Simulation summary

| Crystal | Symmetry | System | Theory | Remark | Result |
|---|---|---|---|---|---|
| ScZr2NiAg2Al3 | #38 | - | r²SCAN | - | avg. Bader charge (Sc) 1.57 e; avg. Bader charge (Zr) 1.48 e; avg. Bader charge (Ni) -2.89 e; avg. Bader charge (Ag) -2.13 e; avg. Bader charge (Al) 0.87 e |
| Ti5Nb2Pt | #139 | - | r²SCAN | - | Ti 3d contribution to N(E_F) in states per eV per Ti atom 1.17; Nb 4d contribution to N(E_F) in states per eV per Nb atom 1.22; Pt 5d contribution to N(E_F) in states per eV per Pt atom 0.17 |
| thiospinel CuFeRh4S8 | - | - | r²SCAN | - | Pugh's ratio B/G 2.34; longitudinal wave velocity 5.73 km s⁻¹; transverse speed of sound 2.99 km s⁻¹; average acoustic velocity 3.35 km s⁻¹; Debye temperature (Θ_D) 387 K; minimum lattice contribution to the thermal conductivity 0.98 W m⁻¹ K⁻¹ |
| Mg5RhAg | #123 | - | r²SCAN | - | C11 106 GPa; C12 26.3 GPa; C13 49.7 GPa; C33 79.2 GPa; C44 29.4 GPa; C66 19.3 GPa |
| P-4m2 Si3Ge(110) [diamond structure (100)] on Pm-3m KZnF3(100) | - | - | r²SCAN+rVV10 | - | separation work 1.13 J m-2; shortest nearest-neighbor distance across the interface 1.67 Å; interface dipole Δ -0.31 eV |
| LiBiF4 | #88 | conduction electrons | r²SCAN + SOC | The electrons are so heavy that they may hop rather than move in bands, which the calculation assumes | highest power factor normalised by the relaxation time at 300 K 15 ×10¹⁰ W/(m K² s); highest power factor normalised by the relaxation time at 600 K 16 ×10¹⁰ W/(m K² s); highest power factor normalised by the relaxation time at 900 K 15 ×10¹⁰ W/(m K² s) |
| Ba2ReO3N | #63 | - | r²SCAN | - | free-carrier plasma frequency 2.78 eV; rms Fermi velocity ⟨v_F²⟩^(1/2) 3.87 ×10⁵ m/s; product of electrical resistivity ρ and carrier mean free path λ 30.8 ×10⁻¹⁶ Ω m²; min. plasma freq. 0.76 eV; ω_p,max 4.21 eV; figure of merit ρλ along the optimal transport axis 15.8 ×10⁻¹⁶ Ω m² |
| ZnRh2Se4 | Fd-3m | electrons | r²SCAN + SOC | The undoped crystal's own electrons and holes change the coefficient by 10 μV/K or more up to 10¹⁸ per cm³ at 600 K and up to 10¹⁹ at 900 K, and the second set's often at heavier doping and lower temperature too. Those values hang on the gap, and on giving electrons and holes the same relaxation time. r2SCAN usually makes a gap too narrow. HSE06 gives these bands a gap of 1.17 eV | (S²σ/τ)_max at T = 300 K subject to abs(S) ≥ 100 μV/K 11 ×10¹⁰ W/(m K² s) |
| lanthanum sesquiselenide | #62 | at 600 K | r²SCAN+rVV10 | - | median mean free path Λ of thermal energy carriers 7.5 nm; v_median of heat-carrying phonons 1.9 km s⁻¹; median heat-carrier lifetime 3.8 ps |
| ZnNi3O7(0001) surface | #148 | on: cation | r²SCAN+U | - | energy of adsorption of H2O at a metal or metalloid ion site -0.88 eV; energy of adsorption of NH3 at a metal or metalloid ion site -1.17 eV; H2O adsorption energy minus NH3 adsorption energy on a metal/metalloid cation 0.29 eV |
| CsRbNaYCl6 | #216 | - | GGA-PBEsol | doubtful | directional harmonic mean hole mass ⟨1/m_h*⟩⁻¹ 1.718 m_e |
| Na2SrPbBr6 | #146 | - | r²SCAN shifted to the HSE06 gap + SOC | - | long-wavelength refractive index 1.87; ion-clamped dielectric constant 3.51; index of refraction n for 589 nm light 1.94; long-wavelength refractive-index anisotropy 0.021; birefringence at 589 nm 0.024; constringence 17 |
| RbMoCl6 | #166 | - | GGA-PBEsol | - | magnetic moment per atom 0.1 μB/atom |
| K3Tl2Br5 | I4/mmm | - | rSCAN | - | conduction-band effective mass 0.40 m_e |
| Sc3Al5O12 | #230 | - | r²SCAN | - | F_vib(50 K) 84 meV per atom; F_vib(100 K) 83 meV per atom; F_vib(200 K) 78 meV per atom; F_vib(298 K) 67 meV per atom; F_vib(600 K) 1 meV per atom; F_vib(1000 K) -141 meV per atom |
| YPt4Ge | - | thin film exposing the (001) face, about 14 Å thick (on the ordered crystal's own axes), with La for the outermost Y | GGA-PBEsol | - | avg. NN distance r_NN 2.588 Å; vertical height h between the lowest and highest atoms 11.93 Å; separation between a replacement atom and the closest atom in the rest of the thin film 2.916 Å |
| Mg3Ag6Ga2 | #12 | - | r²SCAN | - | Ag 4d contribution to N(E_F) in states per eV per Ag atom 0.036; Ga 4s contribution to N(E_F) in states per eV per Ga atom 0.064; Ga 4p contribution to N(E_F) in states per eV per Ga atom 0.45 |
| SrRu2Ge2 | #70 | - | HSE | doubtful: it includes the strain energy of another functional's geometry | E_form -0.6 eV per atom |
| C2H6Hg | P21/c | +2.25% shear strain between [001] and [010] | DD-r²SCANH | - | calculated lowest direct bandgap 6.904 eV |
| ZrPt6Ga | #123 | - | r²SCAN | - | mean ε2 over 800–2500 nm (interband only, no Drude term) 25 |
| PtCuAl2 | #119 | - | SevenNet-l3i5 (machine-learned potential) | - | second-order elastic constant C44 4.92 GPa; Poisson's ratio ν_H in the Hill approximation 0.447; longitudinal acoustic velocity (polycrystalline average) 4.345 km s⁻¹; isotropic aggregate V_S 1.349 km s⁻¹; Debye temperature from elastic wave velocities 189.9 K |
| TlMo3Se3 | P63/m | (21-30) surface, ending in Se over half a plane of Mo2Se4, Tl, 2 Mo, Se and 2 Mo | r²SCAN | - | out-of-plane displacement of outer selenium atoms (positive away from the slab centre) -0.03 Å |
| ordered Mg0.2Cd0.8Se | #160 | positive charge carriers (holes) | HSE06 + SOC | - | thermopower at 900 K for a doping level of 1e+18 cm⁻³ 647 μV K⁻¹; thermopower at 900 K for a doping level of 1e+19 cm⁻³ 450 μV K⁻¹; thermopower at 900 K for a doping level of 1e+20 cm⁻³ 263 μV K⁻¹; thermopower at 900 K for a doping level of 1e+21 cm⁻³ 121 μV K⁻¹ |
| Co4SnS8 | #216 | - | r²SCAN | - | maximum phonon frequency 432 cm-1; centroid of the phonon DOS 263 cm-1; Debye temperature θ_D from the average phonon frequency 504 K; largest frequency gap in the phonon band structure 28 cm-1; E_ZPE 48.9 meV per atom; specific isochoric heat capacity c_v at T = 298 K 0.459 J/g·K |
| copper aluminum telluride | #6 | - | r²SCAN + SOC | The undoped crystal's own electrons and holes change the coefficient by 10 μV/K or more up to 10¹⁸ per cm³ at 900 K, and the second set's often at heavier doping and lower temperature too. Those values hang on the gap, and on giving electrons and holes the same relaxation time. r2SCAN usually makes a gap too narrow. HSE06 gives these bands a gap of 1.30 eV | intrinsic carrier density at 600 K 3.9e+15 per cm³; intrinsic carrier density at 900 K 1.9e+17 per cm³ |
| Mg3Pt | #194 | - | r²SCAN | - | magnetic moment per atom 0.0 μB/atom |
| GaVO4 | Cmcm | Mg on Ga's site, in the growth that favours it most | r²SCAN with HSE06 band edges | further charges may be stable | energy of defect formation with the Fermi level at the gap centre 0.47 eV |
| AuGaSe2(101) surface | #84 | 8.8 Å film | r²SCAN | - | surface energy 0.3 J m-2 |
| antimony triselenide | #12 | substitutional bromine on the selenium site (Br_Se), site 4i at 0.47 0 0.71 | r²SCAN+rVV10 with HSE06 band edges | - | (+1/0) level relative to the valence band maximum 0.83 eV; (+1/0) level's depth below the conduction band minimum 0.00 eV |
| SrCaPb | #62 | - | r²SCAN | - | principal component of the electric field gradient at the strontium site 2.41 ×10²¹ V/m²; η_Q(Sr) 0.50; magnitude of the Sr quadrupole coupling constant 17.7 MHz; highest ν_NQR(Sr) 2.90 MHz; principal component of the electric field gradient at the calcium site 0.73 ×10²¹ V/m²; η_Q(Ca) 0.38 |
| diamond (carbon) | - | phosphorus–silicon complex (P_C–Si_C) | HSE | - | (+1/-1) level relative to the valence band maximum 4.64 eV; (+1/-1) level's depth below the conduction band minimum 0.66 eV |
| dipotassium molybdate | #12 | - | r²SCAN | - | m*_DOS (electrons) 4.6 m_e; effective density of states in the conduction band at 300 K 2.4e+20 per cm³; gap to the next-higher conduction band 0.09 eV; hole effective mass m_p* 4.1 m_e; hole density-of-states effective mass 3.7 m_e; N_V (300 K) 1.8e+20 per cm³ |